Computed values

Al<sub>2</sub>C<sub>4</sub>MgSi<sub>2</sub> (space group P2<sub>1</sub>/c) by HSEsol => net magnetic moment 0.00 μB/formula unit
Cs<sub>2</sub>LiO<sub>4</sub>P (space group Pnma) by r²SCAN => magnetic moment 0.00 μB/formula unit
CaNi2O5 (space group P-1) by r2SCAN+U => net magnetic moment per formula unit 0.00 μB
CuPSe2 (space group Pbcn) by r2SCAN+rVV10 => magnetic moment per formula unit 0.00 μB
Ba<sub>3</sub>MgO<sub>9</sub>Pa<sub>2</sub> (space group P-3m1) by r²SCAN => magnetic moment 0.00 μB per formula unit
Be<sub>2</sub>RuSi (space group P4/mmm) by PBEsol => net magnetic moment 0.00 μB/formula unit
Ag<sub>2</sub>Mg<sub>2</sub>O<sub>5</sub>Si (space group I4/mcm) by r²SCAN => net magnetic moment 0.00 μB per formula unit
Fe<sub>3</sub>MnNi<sub>8</sub> (space group Fmmm) by EV93 (remark: another spin order may be lower) => total magnetic moment per formula unit 16.52 μB
scheelite-type cesium perrhenate by r²SCAN => total spin moment 0.00 μB/formula unit
Ba<sub>7</sub>Hf<sub>8</sub>N<sub>16</sub>Rb (space group Amm2) by r²SCAN => total spin moment 0.00 μB per formula unit
InN<sub>3</sub>Sc<sub>4</sub> (space group P6<sub>3</sub>/mmc) by HSE06 => net moment 0.00 μB per formula unit
CrMn3Zn4 (space group P4/mmm) by r²SCAN (remark: not the ground state) => net magnetic moment per formula unit 13.64 μB
Ag<sub>2</sub>GeHfO<sub>5</sub> (space group C2/m) by r²SCAN => net magnetic moment 0.00 μB per formula unit
Ba<sub>3</sub>BiBr<sub>3</sub>O<sub>3</sub> (space group R3m) by HSEsol => magnetic moment 0.00 μB/formula unit
Ca2Y6SbSe7 (space group P63/mmc) by r²SCAN => magnetic moment 0.00 μB per formula unit
MgSc<sub>3</sub>Zn<sub>2</sub> (space group P4/mmm) by r²SCAN => net moment 0.00 μB per formula unit
RbKMn2F8 (space group C2/m) by PBE+U (remark: another spin order may be lower) => net moment 4.00 μB/formula unit
Al<sub>3</sub>Mn<sub>2</sub>Zn (space group Pmma) by r²SCAN => net magnetic moment 5.96 μB per formula unit
monocalcium aluminate-II by HSEsol => magnetic moment 0.00 μB/formula unit
Co<sub>2</sub>SnTi (space group I4/mmm) by LDA (remark: another spin order may be lower) => net magnetic moment 1.47 μB/formula unit
NTi<sub>2</sub>ZnZr (space group P4/mmm) by r²SCAN => total magnetic moment 1.0 μB per formula unit
lanthanum phosphide (space group P6<sub>3</sub>/mmc) by r²SCAN => magnetic moment 0.00 μB per formula unit
S<sub>4</sub>Sc<sub>5</sub>Se (space group R-3m) by PBEsol => magnetic moment 0.00 μB per formula unit
B<sub>7</sub>BrCu<sub>16</sub>In<sub>8</sub>PbSe<sub>31</sub> (space group P1) by r2SCANh => total spin moment 0.00 μB per formula unit